DFT results

According to rev-vdW-DF2, rhombohedral S₂Zr (#166) has a unit cell volume (hexagonal axes, 18 atoms) of 408.5 Å³.
According to r2SCAN+D4, PtTe4 (R-3m) has a volume of the unit cell (hexagonal axes, Z = 3) of 402.1 Å³.
According to EAM (force field), triclinic Ag₈Cu (#2) has a volume of the unit cell (9 atoms) of 149.0 Å³.
According to DFT (r2SCAN), ScHfCu10 (Pmmm) has a volume of the unit cell of 162.7 Å³ and a number of formula units Z of 1.
According to DFT (PBEsol), Hg2CdTe3 (I4/mmm) has a unit cell volume (12 atoms) of 324.7 Å³.
At the HSEsol level, monoclinic Ag₁₂Mg₅PdSe₂₄Si₆ (#5) shows a unit-cell volume (96 atoms) of 2334 Å³ and a volume per atom of 24.31 Å³.
According to DFT (r2SCAN), trigonal Bi₂MgO₆ (#162) has a volume of the unit cell of 115.9 Å³ and a number of formula units Z of 1.
According to HSE12s, rhombohedral CrCuSe₂ (#160) has a unit cell volume (hexagonal axes, 12 atoms) of 233.6 Å³.
At the RPBE level, BaSrGa8 (C2/m) shows a unit cell volume of 475.3 Å³ and a number of atoms in the cell of 20.
According to rev-vdW-DF2, CdP2 (Pna21) has a unit cell volume of 287.3 Å³ and a number of formula units Z of 4.
According to MACE-MPA-0 (machine-learned potential), tetragonal Al₄CoGd₂Ge₂ (#139) has a volume of the conventional unit cell of 340.2 Å³ and a number of formula units Z of 2.
At the PET-OMat-S+D3(BJ) (machine-learned potential) level, monoclinic InLi₂SScSe₄Zn (#8) shows a conventional cell volume (Z = 2) of 482.4 Å³.
According to DFT (PBEsol), monoclinic Mg₂S₅Se₂Zn₅ (#8) has a unit cell volume (28 atoms) of 588.6 Å³ and a volume per atom of 21.02 Å³.
According to r2SCAN+D3(BJ)-ATM, tetragonal In₂PdSn₄Sr₂ (#139) has a volume of the unit cell of 484.5 Å³ and a number of formula units Z of 2.
At the DFT (r2SCAN) level, tetragonal GaLaMg₂Si (#107) shows a volume of the conventional unit cell (Z = 2) of 221.8 Å³ and a volume per atom of 22.18 Å³.
At the SevenNet-0+D3(BJ) (machine-learned potential) level, hexagonal LaO₃Sc (#194) shows a volume of the unit cell of 150.5 Å³ and a number of atoms in the cell of 10.
At the DFT (PBEsol) level, monoclinic O₆SbSrV (#8) shows a volume of the unit cell of 249.7 Å³ and a number of atoms in the cell of 18.
According to DFT (r2SCAN), orthorhombic AuCa (#63) has a volume of the unit cell (Z = 4) of 201.0 Å³.
At the DFT (PBEsol) level, tetragonal Ba₂OP₂Sr₂ (#139) shows a unit cell volume of 386.2 Å³ and a number of formula units Z of 2.
At the rigid-ion Morse (force field) level, Ruddlesden–Popper Sr3Ti2O7 (I4/mmm) shows a conventional cell volume of 315.0 Å³ and a number of atoms in the cell of 24.
According to DFT (PBEsol), monoclinic HfN₂SeZr (#12) has a unit cell volume of 296.8 Å³ and a number of formula units Z of 4.
At the PET-OMAD-S (machine-learned potential) level, Cd3HgS4 (P3m1) shows a unit cell volume (8 atoms) of 199.1 Å³.
At the hybrid DFT (HSE06) level, Pd2CuSn4 (R-3m) shows a unit cell volume (hexagonal axes, Z = 3) of 436.6 Å³ and a volume per atom of 20.79 Å³.
According to DFT (PBE), cubic PdTi₃ (#221) has a unit cell volume (Z = 1) of 66.04 Å³.
At the DFT (r2SCAN) level, Cs2Cu3IrF12 (R-3m) shows a conventional cell volume (hexagonal axes, Z = 3) of 870.5 Å³.
At the DFT-LDA level, tetragonal GeSnTe₂ (#123) shows a volume of the conventional unit cell of 110.8 Å³ and a number of formula units Z of 1.
According to r2SCAN+rVV10, pyrochlore O₇Ti₂Yb₂ has a unit cell volume of 997.0 Å³ and a number of formula units Z of 8.
At the MACE-MPA-0 (machine-learned potential) level, cubic perovskite KMgF3 (Pm-3m) shows a cell volume (5 atoms) of 66.50 Å³.
At the DFT (r2SCAN) level, tetragonal In₂KNbS₄ (#121) shows a cell volume V of 447.5 Å³, a number of formula units Z of 2 and a volume per atom of 27.97 Å³.
At the r2SCAN+rVV10 level, La6Si2AsTe3 (C2/m) shows a unit cell volume of 769.9 Å³ and a number of formula units Z of 2.
According to DFT (PBEsol), KBiTe2 (R-3m) has a unit cell volume (hexagonal axes, Z = 3) of 432.7 Å³ and a volume per atom of 36.06 Å³.
According to PET-OMAD-S (machine-learned potential), zinc-blende GaAs (F-43m) has a unit cell volume of 181.7 Å³, a number of formula units Z of 4 and a volume per atom of 22.72 Å³.